Calculated properties

* Ti8C4N3 (space group C2/m, monoclinic), (001) slab: r2SCAN (remark: on the Ti4CN2 side of (001), next to Ti) E_a(H2* dissociation, r2SCAN) 0.27 eV, E_a(H2(g) dissociative adsorption, r2SCAN) 0.097 eV, r²SCAN co-adsorption energy of adjacent H2 fragments -0.93 eV, transition-state (TS) energy for H2 splitting at the r2SCAN level 0.10 eV
* a-Se50Si50: r²SCAN with HSE06's shift (remark: a learned potential made the glass) refractive index at 1550 nm 2.543
* Th2B2C3 (space group Pnnm, orthorhombic): HSE06 with spin–orbit coupling σ/τ (undoped, 300 K) 200 ×10¹⁸ per Ω m s, σ/τ (undoped, 600 K) 200 ×10¹⁸ per Ω m s, σ/τ (undoped, 900 K) 210 ×10¹⁸ per Ω m s
* CaCdBr2 (space group R-3m, rhombohedral): r2SCAN formation energy from the elements -1.60 eV atom⁻¹
* TiMo2SiC4 (space group P3m1), neutral Ti vacancy, 32-atom cell: r2SCAN electronic density of states near the Fermi level (within about 0.4 eV) 0.300 states/eV per atom
* YScO2S (space group P4mm, tetragonal), evaluated at temperature T = 300 K: r2SCAN cubic anharmonicity of the forces at classical thermal amplitudes as a percentage of the harmonic term 14, four-phonon percentage of the total scattering rate of heat-carrying phonons 8, 100 × κ_C/(κ_P + κ_C) 1
* ordered In0.5Al0.5P0.5As0.5 (space group P3m1, trigonal): AFQMC cohesive energy per atom 3.626 eV atom⁻¹
* Mg4PdAg5 (space group C2/m, monoclinic): r2SCAN shortest Mg–Pd bond length 2.73 Å, shortest Mg–Ag bond length 2.75 Å, shortest Pd–Ag bond length 2.85 Å
* I4/mmm In(001) on F-43m AgI(100): r²SCAN+rVV10 (remark: this method failed a lab check: work of separation) work of separation (WoS) 0.477 J m-2
* ZnB3O4(OH)3 (space group P21/c, monoclinic): r2SCAN average volume per atom 8.8 Å^3/atom
* SrAl4O7 (space group C2/c, monoclinic): r2SCAN specific heat (300 K) 0.657 J/(g K)
* LaPt4Sn (space group F-43m, cubic): r2SCAN per-atom electron population of the occupied Sn(5s) states 1.6, occupied Sn 5s band centre relative to E_F -7.20 eV, per-atom electron population of the occupied Sn(5p) states 2.4, occupied Sn 5p band centre relative to E_F -3.82 eV